Calculated properties

When Cs$_2$TiGe$_3$O$_9$ in #176 (at 300 K) is calculated with DFT (r2SCAN), the lattice thermal conductivity within one 100 nm grain (a) is 1.4 W/(m K), the lattice thermal conductivity within one 100 nm grain (b) is 1.4 W/(m K) and the lattice thermal conductivity within one 100 nm grain (c) is 2.2 W/(m K).
We ran DFT (r2SCAN) on CaZn$_2$N$_2$ in #164 (at 600 K) and found that its lattice thermal conductivity within one 100 nm grain (a) is 3.6 W/(m K), its lattice thermal conductivity within one 100 nm grain (b) is 3.6 W/(m K) and its lattice thermal conductivity within one 100 nm grain (c) is 3.1 W/(m K).
We ran DFT (r2SCAN) on BaSc2S4 in Cmcm (at 300 K) and found that its lattice thermal conductivity within one 100 nm grain (a) is 3.1 W/(m K), its lattice thermal conductivity within one 100 nm grain (b) is 1.4 W/(m K) and its lattice thermal conductivity within one 100 nm grain (c) is 2.1 W/(m K).
We ran r2SCAN+rVV10 on RbMgScCl$_6$ in #163 (at 300 K) and found that its lattice thermal conductivity within one 100 nm grain (a) is 0.91 W/(m K), its lattice thermal conductivity within one 100 nm grain (b) is 0.91 W/(m K) and its lattice thermal conductivity within one 100 nm grain (c) is 0.38 W/(m K).